DFT results

[r2SCAN meta-GGA] rhombohedral Ba3Be3As2PH3 in R3, (10-10)-plane biaxial strain: +2.4%, cell clamped out of plane (remark: doubtful: two programs disagree under PBEsol): hole mass (harmonic mean over directions) = 0.756 m_e, energy relative to the unstrained cell = 8.384 meV/atom
[LAK] cubic ordered TiRhSb0.75As0.25 in P-43m: hole mass (harmonic mean over directions) = 0.609 m_e
[r2SCAN meta-GGA] tetragonal CaRuO4 (calcium ruthenium oxide) in I41/amd, (001)-plane biaxial strain: -3%, cell clamped out of plane: hole mass (harmonic mean over directions) = 2.913 m_e, largest spin moment on one atom = 1.067 μB, mean in-plane stress, positive in tension = -6.456 GPa
[r2SCAN meta-GGA] orthorhombic ordered Rb0.5K0.5CO in Cmcm (remark: doubtful): hole mass (harmonic mean over directions) = 2.604 m_e
[TASK] B6NAs5 in Pmm2: hole mass (harmonic mean over directions) = 0.207 m_e
[r2SCAN meta-GGA] CuIn3P2S2 in P-4m2 (remark: doubtful: the gap is so narrow that the bands may be inverted): hole mass (harmonic mean over directions) = 0.236 m_e
[DFT (PBEsol)] hexagonal MgCN2 (magnesium carbodiimide) in P63/mmc: hole mass (harmonic mean over directions) = 1.294 m_e
[r2SCAN meta-GGA] rhombohedral double perovskite Ba2BiTaO6, +1.2% shear deformation between [1-100] and [0001] (remark: doubtful): hole mass (harmonic mean over directions) = 0.405 m_e